First-principles data

When rhombohedral KLaIn2Br6 (R3) is calculated with HISS+SOC, the cell volume (hexagonal axes, 30 atoms) is 1228 Å³ and the volume per atom is 40.94 Å³.
We ran PET-OMAD-S (machine-learned potential) on trigonal Ge3Si2C (P3m1) and found that its unit cell volume (12 atoms) is 215.9 Å³.
We ran HSE06 on rhombohedral Pb16PdZr15O48 (R3) and found that its volume of the unit cell (hexagonal axes, Z = 3) is 3466 Å³.
When In4AsP3 (P-43m) is calculated with GFN1-xTB (tight binding), the volume of the unit cell is 215.4 Å³, the number of atoms in the cell is 8 and the volume per atom is 26.93 Å³.
We ran HSE06 on tetragonal CaZn2Al2 (P4/mmm) and found that its volume of the unit cell (5 atoms) is 97.57 Å³ and its volume per atom is 19.51 Å³.
We ran GFN1-xTB (tight binding) on cubic gallium nitride and found that its cell volume is 103.3 Å³ and its number of formula units Z is 4.
When monoclinic ordered ZnS0.5Se0.5 (Cm) is calculated with Stillinger-Weber (force field), the cell volume V (16 atoms) is 343.0 Å³ and the volume per atom is 21.44 Å³.
When InGaAlP3 (C2221) is calculated with MACE-MPA-0+D3(BJ) (machine-learned potential), the cell volume V is 529.2 Å³ and the number of atoms in the cell is 24.
When SrNb2O5 (P21) is calculated with r²SCAN, the unit-cell volume (32 atoms) is 429.1 Å³ and the volume per atom is 13.41 Å³.
We ran MACE-MPA-0 (machine-learned potential) on orthorhombic yttrium indium oxide and found that its unit-cell volume (Z = 4) is 268.2 Å³ and its volume per atom is 13.41 Å³.
We ran GAM on tetragonal Ta8AlP3 (P422) and found that its unit-cell volume (Z = 1) is 181.5 Å³ and its volume per atom is 15.13 Å³.
When Si2GeSn (P3m1) is calculated with PBE, the unit cell volume (4 atoms) is 99.80 Å³.
We ran r²SCAN on monoclinic Ti2BC (P21/m) and found that its volume of the unit cell is 84.23 Å³, its number of atoms in the cell is 8 and its volume per atom is 10.53 Å³.
When tetragonal ordered Cd0.5Zn0.5Se (P-4m2) is calculated with PBE, the volume of the unit cell is 106.3 Å³ and the number of atoms in the cell is 4.
When tetragonal YFe8Ni4 (I4/mmm) is calculated with r²SCAN, the volume of the unit cell is 333.1 Å³ and the number of formula units Z is 2.
We ran MS-PBEl on vacancy-ordered double perovskite Cs2SnBr6 (Fm-3m) and found that its volume of the conventional unit cell (36 atoms) is 1517 Å³ and its volume per atom is 42.15 Å³.
We ran rVV10 on rhombohedral CuSnS3 (R-3) and found that its cell volume (hexagonal axes) is 650.1 Å³ and its number of formula units Z is 6.
We ran RPBE on cubic TaMnRuAl (F-43m) and found that its volume of the conventional unit cell is 230.7 Å³ and its number of formula units Z is 4.
When hexagonal BaPb2Cl6 (P-62m) is calculated with r²SCAN+rVV10, the cell volume V (9 atoms) is 238.5 Å³.
We ran r²SCAN+U on triclinic K2FeGeSi2O9 (P-1) and found that its cell volume V (30 atoms) is 390.6 Å³.
When orthorhombic TiTaRuPt (Pmmm) is calculated with PBEsol, the volume of the conventional unit cell is 60.90 Å³, the number of formula units Z is 1 and the volume per atom is 15.22 Å³.
When orthorhombic Hf2TiWO8 (Pmmm) is calculated with PBEsol, the volume of the conventional unit cell (Z = 1) is 139.7 Å³.
We ran PBEsol on tetragonal FeAlSn (I4mm) and found that its unit cell volume is 91.38 Å³ and its number of atoms in the cell is 6.
We ran PET-OMat-S+D3(BJ) (machine-learned potential) on tetragonal potassium manganese fluoride (I4/mcm) (remark: not the ground state) and found that its cell volume (20 atoms) is 300.9 Å³.
When hexagonal cesium auride (P-6m2) is calculated with LDA, the unit cell volume (Z = 1) is 79.61 Å³.
We ran r²SCAN on orthorhombic SrIr3Si2 (Imma) and found that its cell volume V is 398.9 Å³ and its number of atoms in the cell is 24.
When triclinic C4N5S3 (P-1) is calculated with r²SCAN+rVV10, the conventional cell volume (48 atoms) is 655.7 Å³.
We ran PBEsol on orthorhombic Ir3Ni3GeSi5 (Pmm2) and found that its volume of the unit cell is 152.4 Å³ and its number of formula units Z is 1.
We ran r²SCAN on rooseveltite (bismuth arsenate) and found that its unit-cell volume (Z = 4) is 323.5 Å³.
We ran PET-OMat-S (machine-learned potential) on CuGaS2 (P3m1) and found that its volume of the unit cell (4 atoms) is 77.49 Å³.
We ran PBEsol on monoclinic Cs2TiF2Br4 (C2/m) and found that its unit-cell volume (18 atoms) is 565.6 Å³.
When orthorhombic ordered Cd0.5Zn0.5Sb2 (F222) is calculated with PBE, the unit cell volume (24 atoms) is 734.7 Å³.